* Ga-III: PBEsol volume of the conventional unit cell (2 atoms) 35.45 Å³
* Ca2ReNi2 (C2/m, #12): PET-OMat-S (machine-learned potential) volume of the conventional unit cell 192.6 Å³, number of atoms in the cell 10, volume per atom 19.26 Å³
* Cu2ZnSiSe2S2 (C2, #5): r2SCAN+rVV10 volume of the conventional unit cell 307.5 Å³, number of atoms in the cell 16
* InGaN2 (Cm): r2SCAN volume of the conventional unit cell (16 atoms) 215.0 Å³, volume per atom 13.44 Å³
* Sr2Cu2SSeF2 (P4mm, #99): SevenNet-l3i5 (machine-learned potential) volume of the conventional unit cell 143.3 Å³, number of formula units Z 1
* Ca2AlTaO6 (R-3, #148): SevenNet-0 (machine-learned potential) volume of the conventional unit cell (hexagonal axes) 342.6 Å³, number of atoms in the cell 30
* SiSeF8 (P-1, #2): r2SCAN+rVV10 volume of the conventional unit cell 531.2 Å³, number of formula units Z 4, volume per atom 13.28 Å³
* Ti4GaSiN2 (P-6m2, #187): PBEsol volume of the conventional unit cell (Z = 1) 98.83 Å³
* Sb3As (R3m, #160): AM05 volume of the conventional unit cell (hexagonal axes) 340.1 Å³, number of formula units Z 3
* Nb5ZnSi2 (I4/mcm, #140): r2SCAN volume of the conventional unit cell (Z = 4) 521.9 Å³
* Ca3In2O6 (I4/mmm, #139): PBEsol volume of the conventional unit cell 317.4 Å³, number of formula units Z 2
* MgSc2In (Cmcm, #63): HSE06 volume of the conventional unit cell (16 atoms) 358.8 Å³, volume per atom 22.43 Å³
* Ta4InTe4Se4 (F-43m): r2SCAN volume of the conventional unit cell (Z = 4) 1375 Å³
* Zr4FeCo (I422, #97): PET-OMat-S (machine-learned potential) volume of the conventional unit cell (Z = 2) 223.4 Å³
* AgCd2InS4 (I-42m, #121): PET-OMat-S (machine-learned potential) volume of the conventional unit cell (16 atoms) 411.1 Å³
* Ag (Fm-3m, #225): revPBE volume of the conventional unit cell (4 atoms) 73.68 Å³